## LaMnO4 (space group I41/amd)
r²SCAN+U results
volume: 14.9 Å³ per atom

## tetragonal Bi1 Ga1 Ir2 Nb2 (space group I-42d)
r2SCAN results
bulk over shear modulus: 2.58
longitudinal sound speed: 4.72 km/s
transverse sound speed: 2.39 km/s
mean sound speed: 2.68 km/s
Debye temperature: 296 K
minimum lattice thermal conductivity: 0.73 W/(m K)

## orthorhombic Ca1 Cu1 Zn3 (space group Cmcm)
r2SCAN results
plasma frequency: 4.98 eV
rms Fermi velocity: 6.69 ×10⁵ m/s
resistivity times mean free path: 14.5 ×10⁻¹⁶ Ω m²
lowest plasma frequency: 4.67 eV
highest plasma frequency: 5.48 eV
resistivity times mean free path along best axis: 12.8 ×10⁻¹⁶ Ω m²

## tetragonal In1 Sc1 Zr6 (space group P4/mmm)
r2SCAN results
states at the Fermi level: 1.05 per eV per atom

## CaH2 (space group Fm-3m)
SevenNet-l3i5 (machine-learned potential) results
energy of formation: -0.57 eV per atom
experiment: CaH2 (orthorhombic, Pnma): formation enthalpy -181.5 kJ/mol

## trigonal Be1 Te1 (space group P-3m1)
r²SCAN+rVV10 results
electron density of states mass: 2.0 m_e
effective density of conduction states at 300 K: 7.3e+19 per cm³
distance to the next conduction band: 0.69 eV
hole mass: 0.66 m_e
hole density of states mass: 1.3 m_e
effective density of valence states at 300 K: 3.7e+19 per cm³

## La2Ni3Al9 (space group C2/c)
r2SCAN results
states at the Fermi level: 0.41 per eV per atom

## monoclinic Gd2 Li1 Mo1 O6 (space group C2/m)
r²SCAN+U shifted to the HSE06 gap results
theoretical onset above band gap: 0.36 eV
onset of direct absorption at 10 per μm: 3.86 eV
direct absorption at 589 nm: 0.30 per μm
efficiency of an ideal solar cell 0.5 μm thick by direct absorption: 7.3 %

## triclinic Bi7 La2 O14 (space group P1)
HSE06 results
theoretical band gap: 1.19 eV

## orthorhombic Cl1 I2 Li3 (space group Imm2), Ar(i)[0], 30-site supercell
evGW0@r²SCAN results
theoretical widest gap near the Fermi level: 6.835 eV
theoretical gap between filled and empty levels: 6.835 eV

## orthorhombic B6 Mg2 Ru1 (space group Pbam)
r2SCAN results
resistivity times mean free path along worst axis: 51.5 ×10⁻¹⁶ Ω m²

## MgAl2O4(001) (spinel structure) with a V(110) overlayer
r²SCAN+rVV10 results
remark: this method failed a lab check: a work of adhesion's change between two substrates
work of separation: 1.23 J/m²
work of adhesion (at most twice the metal's surface energy): 1.23 J/m²
contact angle: 125 degrees

## B2 CoAl
r2SCAN results
energy of formation: -0.54 eV per atom
experiment: formation enthalpy -26.4 kcal/mol (CsCl type)

## tetragonal Cs2 Li2 S4 Ti1 (space group P42/mcm)
r²SCAN+rVV10 results
mean electron mass: 1.70 electron masses

## CaYGa3 (space group Cmcm)
r2SCAN results
shear modulus: 44.8 GPa
Young's modulus: 107 GPa
Poisson ratio: 0.20
density: 4.92 g/cm³
hydrostatic bulk modulus: 57.6 GPa
universal anisotropy index: 0.23

## bilayer with Mo0.25W0.75Se2 on top of Sb2Te3
r²SCAN+rVV10 with HSE06 band edges results
remark: this method failed a lab check: barrier for holes
hole barrier from the lower sheet into the upper: 0.193 eV

## monoclinic As2 Fe1 Li1 O7 (space group C2)
r²SCAN+U results
isochoric specific heat at 298 K: 0.612 J/(g K)

## triclinic B1 Cr1 Li1 O3 (space group P-1)
r²SCAN+U results
electron mass (at 18° from c): 1.6 m_e
electron mass (at 23° from [110]): 3.9 m_e
electron mass (at 7° from [1−10]): 9.0 m_e

## orthorhombic Al2 Ba1 Se2 Te2 (space group Cccm), calculated at 600 K
r²SCAN+rVV10 results
cubic forces at classical thermal displacements percent of harmonic: 26
four phonon percent of heat carrying phonons scattering: 20
tunnelling percent of conductivity: 16

## triclinic Nb1 O7 Y3 (space group P-1)
r2SCAN results
bulk modulus: 163 GPa

## monoclinic Ca2 Rh2 Sb1 (space group C2/c)
r2SCAN results
interband ε2 (3 eV): 9.5
interband ε2 (5 eV): 5.6

## monoclinic Cd2 O1 S1 (space group Cm)
r²SCAN + spin-orbit coupling results
remark: The undoped crystal's own electrons and holes change the coefficient by 10 μV/K or more up to 10¹⁸ per cm³ at 600 K and up to 10¹⁹ at 900 K, and the second set's often at heavier doping and lower temperature too. Those values, of which some even have their sign reversed, hang on the gap, and on giving electrons and holes the same relaxation time. r2SCAN usually makes a gap too narrow. HSE06 gives these bands a gap of 1.19 eV
undoped Seebeck coefficient (300 K): -667 μV/K
undoped Seebeck coefficient (600 K): -338 μV/K
undoped Seebeck coefficient (900 K): -232 μV/K

## monoclinic Ba3 Ca1 Sr2 Te6 (space group C2/m)
HSE06 + spin-orbit coupling results
undoped Seebeck coefficient with scattering by density of states (900 K): -214 μV/K

## monoclinic Br6 Cr1 Rh1 (space group C2)
r²SCAN+U+rVV10 shifted to the HSE06 gap results
refractive index at 589 nm (nearly perpendicular to the ab plane): 2.38
refractive index at 589 nm (at 4° from a): 2.56
refractive index at 589 nm (along b): 2.56

## orthorhombic Ba1 Cu2 Ge1 Se4 (space group I222), under biaxial strain of +1.5% in the (001) plane
r2SCAN results
energy relative to the unstrained cell: 2.558 meV/atom
mean in-plane stress, positive in tension: 1.032 GPa

## monoclinic Hf1 Pt1 S1 Se3 Te2 Zr1 (space group Cm)
PET-OMat-S+D3(BJ) (machine-learned potential) results
bulk modulus: 37 GPa

## SmZn (space group Pm-3m)
r2SCAN results
reflectance (450 nm): 53 %
reflectance (550 nm): 53 %
reflectance (633 nm): 56 %
reflectance (650 nm): 56 %

## monoclinic Cl6 Cs1 Mg1 Mn1 (space group C2)
r²SCAN+U+rVV10 results
effective density of valence states at 300 K: 3.6e+20 per cm³
distance to the next valence band of its spin: 0.56 eV
distance to the valence top of the other spin: 0.65 eV

## tetragonal Cu1 Na1 O2 Rb4 Se1 (space group P4/mmm)
r²SCAN+rVV10 results
electron mass (in the ab plane): 0.63 m_e
electron mass (along c): 0.41 m_e

## trigonal Co2 Eu2 O2 S1 Se1 (space group P3m1)
HSE06 results
theoretical least direct gap: 0.73 eV

## monoclinic Ga2 Se7 Si2 (space group C2/m)
GW (G0W0@HSE06) results
theoretical smallest direct gap: 1.329 eV

## trigonal Al2 Ga4 P3 Sb3 (space group P3m1), Ga(Al)[0] (next to 3 P and 1 Sb), supercell size: 36 atoms, reference: pure elements
TM results
remark: doubtful: it includes the strain energy of another functional's geometry
defect formation energy: 0.24 eV